At the PET-MAD corrected by r²SCAN, by classical dynamics at 300 K level, behierite (tantalum borate) (temperature: 1200) shows a linear thermal expansion coefficient at 300 K from molecular dynamics with a DFT-corrected potential of 5.6 ppm/°C.